{"formula": "ordered Sr₀.₇₅Ca₀.₂₅O", "sg": "Cmmm, No. 65", "case": "Ca self-interstitial, at the chemical potential limit most favorable to the defect", "xc": "r²SCAN with HSE06 band edges", "remark": "further charges may be stable", "defect formation energy ΔHD,q (q = +2, EF = EV) [eV]": -2.85, "defect formation energy ΔHD,q (q = 0, EF = EV) [eV]": 6.67}
{"formula": "BaLaZrN₃", "sg": "P2₁/m, No. 11", "xc": "r2SCAN", "volume [Å³ per atom]": 17.7}
{"formula": "Tl2CdBr8", "sg": "C2/m", "xc": "r²SCAN+rVV10", "energy above the convex hull [meV/atom]": 49, "atomization energy per atom [eV atom⁻¹]": 2.28, "ρ [g/cc]": 5.27, "E_form (SOC) [eV atom⁻¹]": -0.648}
{"formula": "Cu₃OF₅", "sg": "P2₁, No. 4", "xc": "r2SCAN", "enthalpy of formation [eV atom⁻¹]": -1.54}
{"formula": "half-Heusler DyAuPb", "xc": "HSE06", "intrinsic Seebeck coefficient at 300 K [uV/K]": -40, "intrinsic Seebeck coefficient at 600 K [uV/K]": -26, "intrinsic Seebeck coefficient at 900 K [uV/K]": -21}
{"formula": "Ir₂Rh", "sg": "I4₁/amd, No. 141", "xc": "PET-MAD-S 1.6 (machine-learned potential)", "enthalpy of formation [eV atom⁻¹]": -0.01}
{"formula": "BaAl₃Ge", "sg": "I4mm, No. 107", "xc": "r2SCAN", "modulus of rigidity (G) [GPa]": 30.2, "modulus of elasticity [GPa]": 76.6, "Poisson's ratio ν": 0.27, "ρ [g/cc]": 4.19, "bulk modulus of elasticity [GPa]": 54.3, "universal anisotropy index A^U": 1.6}
{"formula": "MoFe3Au3ZnSn", "sg": "P4/nmm", "xc": "r2SCAN", "remark": "the magnetic order is undecided", "maximum local magnetic moment [μ_B]": 2.83, "magnetisation μ0M [T]": 0.00, "magnitude of the spin polarisation of the Fermi-level density of states [%]": 0.00, "energy of the lowest non-ferromagnetic order relative to the ferromagnetic state [meV per magnetic atom]": -2}